[PET-OMat-S (machine-learned potential)] SbCrF6 (R-3) (remark: doubtful: it relaxed to a cell whose proportions differ from the given one's by over 8%): unit cell volume (hexagonal axes, 24 atoms) = 405.2 Å³
[r²SCAN+U] La3Al2CrO9 (P-3m1): conventional cell volume = 166.8 Å³, number of formula units Z = 1
[DFT-LDA] cubic VFeCoSn (F-43m): cell volume V = 201.8 Å³, number of atoms in the cell = 16
[optB86b-vdW] tetragonal PdO (P42/mmc): unit cell volume (4 atoms) = 50.29 Å³
[PET-MAD-S 1.6 (machine-learned potential)] orthorhombic CdZn3Te3S (Amm2): volume of the unit cell = 442.8 Å³, number of formula units Z = 2
[DFT (PBEsol)] γ-magnesium orthogermanate: unit-cell volume = 565.0 Å³, number of atoms in the cell = 56, volume per atom = 10.09 Å³
[r2SCAN meta-GGA] AuVF6 (R-3): cell volume V (hexagonal axes) = 328.1 Å³, number of atoms in the cell = 24
[MACE-MPA-0 (machine-learned potential)] cubic PdNi (Pm-3m): volume of the unit cell (Z = 1) = 26.71 Å³
[DFT (PBE)] WC-type molybdenum monocarbide: cell volume V (2 atoms) = 20.75 Å³
[r²SCAN+U] tetragonal CaFeSi4O10 (P4/ncc): cell volume V (64 atoms) = 828.8 Å³
[EAM (force field)] orthorhombic PtFe5 (Cmmm): volume of the unit cell = 138.9 Å³, number of formula units Z = 2
[DFT (PBEsol)] RbKOsO2F4 (Cm): volume of the unit cell (18 atoms) = 282.0 Å³, volume per atom = 15.67 Å³
[r2SCAN meta-GGA] tetragonal SrPdCuSbAs (P4/nmm): cell volume V = 213.1 Å³, number of formula units Z = 2
[PET-OMat-S+D3(BJ) (machine-learned potential)] monoclinic W2Mo2S5Se3 (Pm): cell volume V = 221.8 Å³, number of formula units Z = 1
[r2SCAN meta-GGA] orthorhombic W8N (Fmm2): cell volume V = 527.8 Å³, number of atoms in the cell = 36
[r²SCAN+rVV10] BaYAuTe3 (P21/m): unit cell volume = 392.9 Å³, number of formula units Z = 2